DFT results

- amorphous Si76H18C6 at 2.363 g/cm³: r²SCAN+rVV10 (remark: a learned potential made the glass; the alloy has partly unmixed; this method failed its lab check; its conductivities tend to be low) κ at room temperature in the Allen-Feldman model 0.646 W m⁻¹ K⁻¹, heat diffusivity at room temperature 0.352 mm²/s
- amorphous Zr0.33Hf0.27Y0.21Ti0.19O1.895: r²SCAN+rVV10 (remark: a learned potential made the glass; this method failed its lab check; its conductivities tend to be low) κ at room temperature in the Allen-Feldman model 0.922 W m⁻¹ K⁻¹, heat diffusivity at room temperature 0.365 mm²/s
- amorphous Si0.37B0.34P0.29O1.975: r²SCAN+rVV10 (remark: a learned potential made the glass; this method failed its lab check; its conductivities tend to be low) κ at room temperature in the Allen-Feldman model 0.741 W m⁻¹ K⁻¹, heat diffusivity at room temperature 0.423 mm²/s
- amorphous Ge0.09Sb0.17Te0.1Se0.64: r²SCAN+rVV10 (remark: a learned potential made the glass; this method failed its lab check; its conductivities tend to be low) κ at room temperature in the Allen-Feldman model 0.148 W m⁻¹ K⁻¹, heat diffusivity at room temperature 0.115 mm²/s
- amorphous Y2O3–Al2O3–SiO2 (12.2 mol% Y2O3, 22 mol% Al2O3, 65.8 mol% SiO2): r²SCAN+rVV10 (remark: a learned potential made the glass; this method failed its lab check; its conductivities tend to be low) κ at room temperature in the Allen-Feldman model 0.875 W m⁻¹ K⁻¹, heat diffusivity at room temperature 0.433 mm²/s
- amorphous Si53Ca47 oxynitride with 16% N: r²SCAN+rVV10 (remark: a learned potential made the glass; this method failed its lab check; its conductivities tend to be low) κ at room temperature in the Allen-Feldman model 0.889 W m⁻¹ K⁻¹, heat diffusivity at room temperature 0.426 mm²/s
- amorphous La0.6Ta0.4O1.9: r²SCAN+rVV10 (remark: a learned potential made the glass; this method failed its lab check; its conductivities tend to be low) κ at room temperature in the Allen-Feldman model 0.674 W m⁻¹ K⁻¹, heat diffusivity at room temperature 0.312 mm²/s
- amorphous Si–C–N–H (43 at.% Si, 21 at.% C, 27 at.% N and 9 at.% H, density 2.811 g/cm³): r²SCAN+rVV10 (remark: a learned potential made the glass; this method failed its lab check; its conductivities tend to be low) κ at room temperature in the Allen-Feldman model 1.35 W m⁻¹ K⁻¹, heat diffusivity at room temperature 0.649 mm²/s
- amorphous S0.7Ga0.3: r²SCAN+rVV10 (remark: a learned potential made the glass; this method failed its lab check; its conductivities tend to be low) κ at room temperature in the Allen-Feldman model 0.228 W m⁻¹ K⁻¹, heat diffusivity at room temperature 0.153 mm²/s
- amorphous Si–C–N–H (35 at.% Si, 11 at.% C, 33 at.% N and 21 at.% H, density 2.658 g/cm³): r²SCAN+rVV10 (remark: a learned potential made the glass; this method failed its lab check; its conductivities tend to be low) κ at room temperature in the Allen-Feldman model 1.15 W m⁻¹ K⁻¹, heat diffusivity at room temperature 0.558 mm²/s
- amorphous Ge0.4Se0.26S0.34: r²SCAN+rVV10 (remark: a learned potential made the glass; this method failed its lab check; its conductivities tend to be low) κ at room temperature in the Allen-Feldman model 0.193 W m⁻¹ K⁻¹, heat diffusivity at room temperature 0.137 mm²/s
- amorphous Si0.69Zn0.31O1.69: r²SCAN+rVV10 (remark: a learned potential made the glass; this method failed its lab check; its conductivities tend to be low) κ at room temperature in the Allen-Feldman model 0.719 W m⁻¹ K⁻¹, heat diffusivity at room temperature 0.381 mm²/s